First-principles data

bixbyite In2O3, substitutional Zr on the In site
functional: HSE06 hybrid DFT
remark: shallow levels aren't counted
only stable charge: 1 e